DFT results

r²SCAN+U gives MnGeTeO6 [P312] a highest phonon frequency ω_max of 737 cm^-1, an average phonon frequency of 406 cm^-1, a Debye temperature θD from the average phonon frequency of 779 K, a widest gap in the phonon density of states of 18 cm^-1, a zero-point vibrational energy (ZPVE) of 75.5 meV per atom and a constant-volume specific heat capacity at 298 K of 0.458 kJ/(kg K).
DFT-r2SCAN predicts that tetragonal trilead tetraoxide has a highest phonon frequency ω_max of 561 cm^-1, an average phonon frequency of 250 cm^-1, a Debye temperature θD from the average phonon frequency of 479 K, a widest gap in the phonon density of states of 10 cm^-1, a zero-point vibrational energy (ZPVE) of 46.5 meV per atom and a constant-volume specific heat capacity at 298 K of 0.218 kJ/(kg K).
DFT-r2SCAN gives Na5InS4 [P21/m] a highest phonon frequency ω_max of 342 cm^-1, a frequency of the highest longitudinal optical (LO) mode at the Γ point of 342 cm^-1, an average phonon frequency of 172 cm^-1, a Debye temperature θD from the average phonon frequency of 330 K, a widest gap in the phonon density of states of 0 cm^-1 and a zero-point vibrational energy (ZPVE) of 32.0 meV per atom.
DFT-r2SCAN gives Na8Cu5O10 [Cm] a highest phonon frequency ω_max of 660 cm^-1, a frequency of the highest longitudinal optical (LO) mode at the Γ point of 652 cm^-1, an average phonon frequency of 294 cm^-1, a Debye temperature θD from the average phonon frequency of 565 K, a widest gap in the phonon density of states of 6 cm^-1 and a zero-point vibrational energy (ZPVE) of 54.8 meV per atom.
DFT-r2SCAN predicts that La2MgRuO6 [R-3] has a highest phonon frequency ω_max of 711 cm^-1, an average phonon frequency of 318 cm^-1, a Debye temperature θD from the average phonon frequency of 610 K, a widest gap in the phonon density of states of 41 cm^-1, a zero-point vibrational energy (ZPVE) of 59.1 meV per atom and a constant-volume specific heat capacity at 298 K of 0.401 kJ/(kg K).
DFT-r2SCAN gives CuCdGaS3 [Cm] a highest phonon frequency ω_max of 389 cm^-1, a frequency of the highest longitudinal optical (LO) mode at the Γ point of 389 cm^-1, an average phonon frequency of 199 cm^-1, a Debye temperature θD from the average phonon frequency of 381 K, a widest gap in the phonon density of states of 62 cm^-1 and a zero-point vibrational energy (ZPVE) of 37.0 meV per atom.
DFT-r2SCAN predicts that MnNb3S6 [P6322] has a highest phonon frequency ω_max of 409 cm^-1, an average phonon frequency of 253 cm^-1, a Debye temperature θD from the average phonon frequency of 485 K, a widest gap in the phonon density of states of 67 cm^-1, a zero-point vibrational energy (ZPVE) of 47.0 meV per atom and a constant-volume specific heat capacity at 298 K of 0.414 kJ/(kg K).
DFT-r2SCAN gives Y5Ir3 [P4/ncc] a highest phonon frequency ω_max of 228 cm^-1, an average phonon frequency of 114 cm^-1, a Debye temperature θD from the average phonon frequency of 220 K, a widest gap in the phonon density of states of 0 cm^-1, a zero-point vibrational energy (ZPVE) of 21.3 meV per atom and a constant-volume specific heat capacity at 298 K of 0.190 kJ/(kg K).
r²SCAN+rVV10 predicts that PbC4NH5S2 [P-1] has a highest phonon frequency ω_max of 3477 cm^-1, a frequency of the highest longitudinal optical (LO) mode at the Γ point of 3477 cm^-1, an average phonon frequency of 998 cm^-1, a Debye temperature θD from the average phonon frequency of 1915 K, a widest gap in the phonon density of states of 1371 cm^-1 and a zero-point vibrational energy (ZPVE) of 185.7 meV per atom.
DFT-r2SCAN gives SrAlGeH [P3m1] a highest phonon frequency ω_max of 1386 cm^-1, a frequency of the highest longitudinal optical (LO) mode at the Γ point of 1375 cm^-1, an average phonon frequency of 387 cm^-1, a Debye temperature θD from the average phonon frequency of 743 K, a widest gap in the phonon density of states of 462 cm^-1 and a zero-point vibrational energy (ZPVE) of 72.0 meV per atom.
r²SCAN+U gives NdMn2O5 [Pbam] a highest phonon frequency ω_max of 704 cm^-1, a frequency of the highest longitudinal optical (LO) mode at the Γ point of 691 cm^-1, an average phonon frequency of 380 cm^-1, a Debye temperature θD from the average phonon frequency of 730 K, a widest gap in the phonon density of states of 0 cm^-1 and a zero-point vibrational energy (ZPVE) of 70.7 meV per atom.
r²SCAN+rVV10 predicts that SrSn2As2 [R-3m] (remark: may be too low, without LO-TO splitting) has a highest phonon frequency ω_max of 199 cm^-1.